Computed values

tetragonal CeGdO2Te (I4mm) by HSE06 → calculated E_g 2.40 eV
Mg4Pt3AuAl2 (C2) by r²SCAN → electronic density of states near the Fermi level (within about 0.4 eV) 0.296 states/eV per atom, highest zone-center phonon frequency of the computed cell 420.7 cm^-1
TaP(101)/As2Te3(100) interface by r²SCAN+rVV10 with HSE06 band edges (remark: this method failed a lab check: a barrier's change between two metals on one substrate) → Schottky barrier Φ_n 0.66 eV, Schottky barrier Φ_p 0.01 eV
WSi2(101) grown on As2Se3(010) by r²SCAN+rVV10 (remark: this method failed a lab check: work of separation) → separation work 1.08 J/m2
NiVTe2 (P-3m1) by r²SCAN → largest local moment 2.41 μ_B, saturation magnetization 0.00 T, absolute spin polarisation at the Fermi level 0.00 %
rock-salt YN (Fm-3m), interstitial Li by HSE06 → (1+/0) thermodynamic transition level above the valence band edge 1.10 eV, (1+/0) thermodynamic transition level below the conduction band edge 0.00 eV
Co2Si-type Ni2Ge by r²SCAN → average vacancy-set energy 0.55 eV
cubic Fe2IrGa (F-43m) by r²SCAN → mean atomic volume 13.0 Å^3/atom
fcc La (Fm-3m) by r²SCAN → theoretical density 6.25 g/cc, formation energy ΔE_cp relative to the most competing phases 12 meV atom⁻¹, cohesive energy E_c 3.92 eV per atom, D(E_F) 1.97 per eV per atom [expt.: density = 6.15 g/cm³ (fcc, 293 K); La (P63/mmc): cohesive energy = 431 kJ/mol (atomisation enthalpy)]
tetragonal Tm2Ge2O7, at 300 K by r²SCAN → wavenumber below which modes carry 50% of the heat in a polycrystal with 100 nm grains 62 cm^-1, wavenumber below which modes carry 90% of the heat in a polycrystal with 100 nm grains 125 cm^-1
orthorhombic CaZn2 (Imma) by optB86b-vdW → ΔE_f -0.33 eV per atom [expt.: formation enthalpy = -22.5 kcal/mol (298 K)]
tetragonal scheelite BiVO4 (101) by r²SCAN → surface ionization potential (IP) 6.29 eV
Ag3TeS3I (R3m) by r²SCAN+rVV10 → m_e* (∥ ab) 0.25 m_e, electron effective mass m_e* along the c direction 0.41 m_e
cubic CaLa2Se4 (Fd-3m) by r²SCAN+rVV10 → K_0 47 GPa
Mn8B3C (P422) by r²SCAN (remark: without LO-TO splitting) → maximum zone-center phonon frequency (no LO-TO splitting) 634 cm^-1
Mn3Al9Si (P63/mmc), (10-10) surface, ending in 2 Al over 2 Al and Mn by r²SCAN → surface energy 1.38 J/m2